Simulation summary

NaPZn [P4/nmm, no. 129]
functional: DFT (r2SCAN)
phonon contribution to the entropy (T = 50 K): 8.1 J/(mol K)
phonon contribution to the entropy (T = 100 K): 30.3 J/(mol K)
phonon contribution to the entropy (T = 200 K): 69.3 J/(mol K)
phonon contribution to the entropy (T = 298 K): 96.3 J/(mol K)
phonon contribution to the entropy (T = 600 K): 146.7 J/(mol K)
phonon contribution to the entropy (T = 1000 K): 184.5 J/(mol K)

AgAlSe2 [P3m1]
functional: DFT (r2SCAN)
phonon contribution to the entropy (T = 50 K): 34.0 J/(mol K)
phonon contribution to the entropy (T = 100 K): 70.4 J/(mol K)
phonon contribution to the entropy (T = 200 K): 124.8 J/(mol K)
phonon contribution to the entropy (T = 298 K): 161.6 J/(mol K)
phonon contribution to the entropy (T = 600 K): 228.8 J/(mol K)
phonon contribution to the entropy (T = 1000 K): 279.6 J/(mol K)

rhombohedral chromium tribromide (CrBr3)
functional: r2SCAN+U+rVV10
phonon contribution to the entropy (T = 50 K): 20.8 J/(mol K)
phonon contribution to the entropy (T = 100 K): 56.4 J/(mol K)
phonon contribution to the entropy (T = 200 K): 111.2 J/(mol K)
phonon contribution to the entropy (T = 298 K): 148.0 J/(mol K)
phonon contribution to the entropy (T = 600 K): 215.6 J/(mol K)
phonon contribution to the entropy (T = 1000 K): 266.4 J/(mol K)
observed: standard entropy = 160 J/(mol K) (298 K)

AgCuIn2Te4 [I-4, no. 82]
functional: r2SCAN+rVV10
phonon contribution to the entropy (T = 50 K): 73.6 J/(mol K)
phonon contribution to the entropy (T = 100 K): 164.0 J/(mol K)
phonon contribution to the entropy (T = 200 K): 285.6 J/(mol K)
phonon contribution to the entropy (T = 298 K): 362.4 J/(mol K)
phonon contribution to the entropy (T = 600 K): 499.2 J/(mol K)
phonon contribution to the entropy (T = 1000 K): 600.8 J/(mol K)

Pr3Si2S8I [C2/c]
functional: DFT (r2SCAN)
phonon contribution to the entropy (T = 50 K): 53 J/(mol K)
phonon contribution to the entropy (T = 100 K): 148 J/(mol K)
phonon contribution to the entropy (T = 200 K): 309 J/(mol K)
phonon contribution to the entropy (T = 298 K): 427 J/(mol K)
phonon contribution to the entropy (T = 600 K): 654 J/(mol K)
phonon contribution to the entropy (T = 1000 K): 829 J/(mol K)

As2C4F18N2Zn [P2_1/c, no. 14]
functional: r2SCAN+rVV10
phonon contribution to the entropy (T = 50 K): 108 J/(mol K)
phonon contribution to the entropy (T = 100 K): 235 J/(mol K)
phonon contribution to the entropy (T = 200 K): 451 J/(mol K)
phonon contribution to the entropy (T = 298 K): 624 J/(mol K)
phonon contribution to the entropy (T = 600 K): 999 J/(mol K)
phonon contribution to the entropy (T = 1000 K): 1315 J/(mol K)

Ac2CeRb3S6 [C2/m, no. 12]
functional: r2SCAN+rVV10
phonon contribution to the entropy (T = 50 K): 70 J/(mol K)
phonon contribution to the entropy (T = 100 K): 184 J/(mol K)
phonon contribution to the entropy (T = 200 K): 354 J/(mol K)
phonon contribution to the entropy (T = 298 K): 464 J/(mol K)
phonon contribution to the entropy (T = 600 K): 670 J/(mol K)
phonon contribution to the entropy (T = 1000 K): 821 J/(mol K)

F6InVZn [C2, no. 5]
functional: r2SCAN+U
phonon contribution to the entropy (T = 50 K): 46.8 J/(mol K)
phonon contribution to the entropy (T = 100 K): 105.3 J/(mol K)
phonon contribution to the entropy (T = 200 K): 203.4 J/(mol K)
phonon contribution to the entropy (T = 298 K): 277.2 J/(mol K)
phonon contribution to the entropy (T = 600 K): 422.1 J/(mol K)
phonon contribution to the entropy (T = 1000 K): 533.7 J/(mol K)